Electrons in Ba2OTe (P4/nmm) was studied in HSE06 + SOC, where its maximum power factor divided by relaxation time at 300 K equals 3.1 ×10¹⁰ W/(m K² s), its maximum power factor divided by relaxation time at 600 K equals 8.3 ×10¹⁰ W/(m K² s) and its maximum power factor divided by relaxation time at 900 K equals 14 ×10¹⁰ W/(m K² s).
Within r2SCAN + SOC, conduction electrons in SnSrSi3O9 (P-6c2, No. 188) is found to have a maximum power factor divided by relaxation time at 300 K of 3.0 ×10¹⁰ W/(m K² s), a maximum power factor divided by relaxation time at 600 K of 7.9 ×10¹⁰ W/(m K² s) and a maximum power factor divided by relaxation time at 900 K of 15 ×10¹⁰ W/(m K² s).
Conduction electrons in weberite-type AlZnAg2F7 was studied in HSE06 + SOC, where its maximum power factor divided by relaxation time at 300 K equals 3.1 ×10¹⁰ W/(m K² s), its maximum power factor divided by relaxation time at 600 K equals 8.6 ×10¹⁰ W/(m K² s) and its maximum power factor divided by relaxation time at 900 K equals 15 ×10¹⁰ W/(m K² s).
Conduction electrons in Li3VO4·6H2O (R3, No. 146) was studied in r2SCAN + SOC (remark: The electrons are so heavy that they may hop rather than move in bands, which the calculation assumes), where its maximum power factor divided by relaxation time at 300 K equals 5.6 ×10¹⁰ W/(m K² s), its maximum power factor divided by relaxation time at 600 K equals 3.5 ×10¹⁰ W/(m K² s) and its maximum power factor divided by relaxation time at 900 K equals 2.5 ×10¹⁰ W/(m K² s).
Conduction electrons in GaInZnTe2Se2 (C2, No. 5) was studied in HSE06 + SOC, where its maximum power factor divided by relaxation time at 300 K equals 3.6 ×10¹⁰ W/(m K² s), its maximum power factor divided by relaxation time at 600 K equals 10 ×10¹⁰ W/(m K² s) and its maximum power factor divided by relaxation time at 900 K equals 20 ×10¹⁰ W/(m K² s).
Within HSE06 + SOC, electrons in wurtzite ZnS (P63mc) is found to have a maximum power factor divided by relaxation time at 300 K of 1.8 ×10¹⁰ W/(m K² s), a maximum power factor divided by relaxation time at 600 K of 5.1 ×10¹⁰ W/(m K² s) and a maximum power factor divided by relaxation time at 900 K of 9.1 ×10¹⁰ W/(m K² s).
Conduction electrons in MgLaBaSbO6 (F-43m, No. 216) was studied in r2SCAN + SOC (remark: The electrons are so heavy that they may hop rather than move in bands, which the calculation assumes), where its maximum power factor divided by relaxation time at 300 K equals 3.2 ×10¹⁰ W/(m K² s), its maximum power factor divided by relaxation time at 600 K equals 2.2 ×10¹⁰ W/(m K² s) and its maximum power factor divided by relaxation time at 900 K equals 1.8 ×10¹⁰ W/(m K² s).
Conduction electrons in Be2MgP2 (P-3m1, No. 164) was studied in r2SCAN + SOC, where its peak relaxation-time-normalized power factor at 900 K with S at least 100 μV K⁻¹ in absolute value equals 27 ×10¹⁰ W/(m K² s).
Within HSE06 + SOC, holes in RbY(SeO3)Cl2 (P-1) (remark: The holes are so heavy that they may hop rather than move in bands, which the calculation assumes) is found to have a maximum power factor divided by relaxation time at 300 K of 5.5 ×10¹⁰ W/(m K² s), a maximum power factor divided by relaxation time at 600 K of 7.3 ×10¹⁰ W/(m K² s) and a maximum power factor divided by relaxation time at 900 K of 8.0 ×10¹⁰ W/(m K² s).
Holes in Li2TaNbO6 (R3) was studied in r2SCAN + SOC, where its maximum power factor divided by relaxation time at 300 K equals 21 ×10¹⁰ W/(m K² s), its maximum power factor divided by relaxation time at 600 K equals 33 ×10¹⁰ W/(m K² s) and its maximum power factor divided by relaxation time at 900 K equals 37 ×10¹⁰ W/(m K² s).
Electrons in Mg3Hf2ZrN6 (C2/m) was studied in HSE06 + SOC, where its maximum power factor divided by relaxation time at 300 K equals 11 ×10¹⁰ W/(m K² s), its maximum power factor divided by relaxation time at 600 K equals 30 ×10¹⁰ W/(m K² s) and its maximum power factor divided by relaxation time at 900 K equals 53 ×10¹⁰ W/(m K² s).
Within HSE06 + SOC, hole transport in rock-salt cesium fluoride (Fm-3m, No. 225) is found to have a maximum power factor divided by relaxation time at 300 K of 38 ×10¹⁰ W/(m K² s), a maximum power factor divided by relaxation time at 600 K of 74 ×10¹⁰ W/(m K² s) and a maximum power factor divided by relaxation time at 900 K of 99 ×10¹⁰ W/(m K² s).
Within HSE06 + SOC, hole transport in WY3B7 (Cmcm, No. 63) is found to have a maximum power factor divided by relaxation time at 300 K of 13 ×10¹⁰ W/(m K² s), a maximum power factor divided by relaxation time at 600 K of 15 ×10¹⁰ W/(m K² s) and a maximum power factor divided by relaxation time at 900 K of 8.0 ×10¹⁰ W/(m K² s).
Within r2SCAN + SOC, conduction electrons in YScO3 (yttrium scandate) (Imma, No. 74) is found to have a maximum power factor divided by relaxation time at 300 K of 5.1 ×10¹⁰ W/(m K² s), a maximum power factor divided by relaxation time at 600 K of 19 ×10¹⁰ W/(m K² s) and a maximum power factor divided by relaxation time at 900 K of 38 ×10¹⁰ W/(m K² s).
Conduction electrons in CuSrSF (P4/nmm, No. 129) was studied in HSE06 + SOC, where its maximum power factor divided by relaxation time at 300 K equals 2.4 ×10¹⁰ W/(m K² s), its maximum power factor divided by relaxation time at 600 K equals 6.6 ×10¹⁰ W/(m K² s) and its maximum power factor divided by relaxation time at 900 K equals 11 ×10¹⁰ W/(m K² s).
Electrons in Zn2InAsO6 (C2/c) was studied in HSE06 + SOC, where its maximum power factor divided by relaxation time at 300 K equals 2.1 ×10¹⁰ W/(m K² s), its maximum power factor divided by relaxation time at 600 K equals 5.8 ×10¹⁰ W/(m K² s) and its maximum power factor divided by relaxation time at 900 K equals 11 ×10¹⁰ W/(m K² s).
Within r2SCAN + SOC, holes in Na2LiAlP2 (Cmce) is found to have a maximum power factor divided by relaxation time at 300 K of 27 ×10¹⁰ W/(m K² s), a maximum power factor divided by relaxation time at 600 K of 49 ×10¹⁰ W/(m K² s) and a maximum power factor divided by relaxation time at 900 K of 60 ×10¹⁰ W/(m K² s).
Within r2SCAN + SOC, holes in ScAlO3 perovskite (Pnma) is found to have a maximum power factor divided by relaxation time at 300 K of 7.0 ×10¹⁰ W/(m K² s), a maximum power factor divided by relaxation time at 600 K of 21 ×10¹⁰ W/(m K² s) and a maximum power factor divided by relaxation time at 900 K of 32 ×10¹⁰ W/(m K² s).
Within r2SCAN + SOC, hole transport in PbCuDy (P63mc, No. 186) (remark: The undoped crystal's own electrons and holes change the coefficient by 10 μV/K or more up to 10²⁰ per cm³ at 300 K, up to 10²⁰ at 600 K and up to 10²¹ at 900 K, and the second set's often at heavier doping and lower temperature too. Those values, of which some even have their sign reversed, hang on the overlap, and on giving electrons and holes the same relaxation time. r2SCAN can close a real gap. In the DFT code and without spin-orbit coupling, HSE06 gives these bands no gap) is found to have a maximum power factor divided by relaxation time at 300 K of 0.20 ×10¹⁰ W/(m K² s), a maximum power factor divided by relaxation time at 600 K of 0.75 ×10¹⁰ W/(m K² s) and a maximum power factor divided by relaxation time at 900 K of 1.0 ×10¹⁰ W/(m K² s).
Within HSE06 + SOC, electrons in AuGeP (C2) is found to have a peak relaxation-time-normalized power factor at 300 K with S at least 100 μV K⁻¹ in absolute value of 5.3 ×10¹⁰ W/(m K² s) and a peak relaxation-time-normalized power factor at 600 K with S at least 100 μV K⁻¹ in absolute value of 45 ×10¹⁰ W/(m K² s).
Hole transport in AlMgLa3S7 (P63, No. 173) was studied in HSE06 + SOC, where its maximum power factor divided by relaxation time at 300 K equals 6.4 ×10¹⁰ W/(m K² s), its maximum power factor divided by relaxation time at 600 K equals 17 ×10¹⁰ W/(m K² s) and its maximum power factor divided by relaxation time at 900 K equals 23 ×10¹⁰ W/(m K² s).
Hole transport in PbPdO2 (lead palladium oxide) (Imma, No. 74) was studied in HSE06 + SOC, where its maximum power factor divided by relaxation time at 300 K equals 2.5 ×10¹⁰ W/(m K² s), its maximum power factor divided by relaxation time at 600 K equals 7.0 ×10¹⁰ W/(m K² s) and its maximum power factor divided by relaxation time at 900 K equals 13 ×10¹⁰ W/(m K² s).
Holes in Na3GaF6 (P21/c) was studied in HSE06 + SOC (remark: The holes are so heavy that they may hop rather than move in bands, which the calculation assumes), where its maximum power factor divided by relaxation time at 300 K equals 4.2 ×10¹⁰ W/(m K² s), its maximum power factor divided by relaxation time at 600 K equals 4.0 ×10¹⁰ W/(m K² s) and its maximum power factor divided by relaxation time at 900 K equals 4.3 ×10¹⁰ W/(m K² s).
Within HSE06 + SOC, conduction electrons in MgBaPF (P4/nmm, No. 129) is found to have a peak relaxation-time-normalized power factor at 900 K with S at least 100 μV K⁻¹ in absolute value of 16 ×10¹⁰ W/(m K² s).
Within HSE06 + SOC, conduction electrons in CuAlTe2 (copper aluminum ditelluride) (I-42d, No. 122) is found to have a peak relaxation-time-normalized power factor at 300 K with S at least 100 μV K⁻¹ in absolute value of 25 ×10¹⁰ W/(m K² s).
Within HSE06 + SOC, electrons in AgO (P21/c) is found to have a maximum power factor divided by relaxation time at 300 K of 18 ×10¹⁰ W/(m K² s), a maximum power factor divided by relaxation time at 600 K of 41 ×10¹⁰ W/(m K² s) and a maximum power factor divided by relaxation time at 900 K of 65 ×10¹⁰ W/(m K² s).
Within HSE06 + SOC, holes in δ′-NbN (P63/mmc) is found to have a maximum power factor divided by relaxation time at 300 K of 1.2 ×10¹⁰ W/(m K² s), a maximum power factor divided by relaxation time at 600 K of 5.0 ×10¹⁰ W/(m K² s) and a maximum power factor divided by relaxation time at 900 K of 11 ×10¹⁰ W/(m K² s).
Within HSE06 + SOC, hole transport in ScCuCaTe2Se (Cmcm, No. 63) is found to have a maximum power factor divided by relaxation time at 300 K of 4.4 ×10¹⁰ W/(m K² s), a maximum power factor divided by relaxation time at 600 K of 14 ×10¹⁰ W/(m K² s) and a maximum power factor divided by relaxation time at 900 K of 25 ×10¹⁰ W/(m K² s).
Within r2SCAN + SOC, conduction electrons in W2CuLaO8 (P-1, No. 2) (remark: The undoped crystal's own electrons and holes change the coefficient by 10 μV/K or more up to 10¹⁸ per cm³ at 900 K, and the second set's often at heavier doping and lower temperature too. Those values hang on the gap, and on giving electrons and holes the same relaxation time. r2SCAN usually makes a gap too narrow. HSE06 gives these bands a gap of 2.64 eV) is found to have a maximum power factor divided by relaxation time at 300 K of 8.3 ×10¹⁰ W/(m K² s), a maximum power factor divided by relaxation time at 600 K of 7.3 ×10¹⁰ W/(m K² s) and a maximum power factor divided by relaxation time at 900 K of 6.3 ×10¹⁰ W/(m K² s).
Within HSE06 + SOC, hole transport in WZnMg2N4 (I-42m, No. 121) is found to have a maximum power factor divided by relaxation time at 300 K of 28 ×10¹⁰ W/(m K² s), a maximum power factor divided by relaxation time at 600 K of 54 ×10¹⁰ W/(m K² s) and a maximum power factor divided by relaxation time at 900 K of 66 ×10¹⁰ W/(m K² s).
Within r2SCAN + SOC, conduction electrons in hexagonal holmium hydroxide is found to have a maximum power factor divided by relaxation time at 300 K of 3.0 ×10¹⁰ W/(m K² s), a maximum power factor divided by relaxation time at 600 K of 8.2 ×10¹⁰ W/(m K² s) and a maximum power factor divided by relaxation time at 900 K of 14 ×10¹⁰ W/(m K² s).
Conduction electrons in BeGeAsP (I212121, No. 24) was studied in r2SCAN + SOC (remark: The undoped crystal's own electrons and holes change the coefficient by 10 μV/K or more up to 10¹⁸ per cm³ at 900 K, and the second set's often at heavier doping and lower temperature too. Those values hang on the gap, and on giving electrons and holes the same relaxation time. r2SCAN usually makes a gap too narrow. HSE06 gives these bands a gap of 1.32 eV), where its peak relaxation-time-normalized power factor at 300 K with S at least 100 μV K⁻¹ in absolute value equals 5.3 ×10¹⁰ W/(m K² s) and its peak relaxation-time-normalized power factor at 600 K with S at least 100 μV K⁻¹ in absolute value equals 22 ×10¹⁰ W/(m K² s).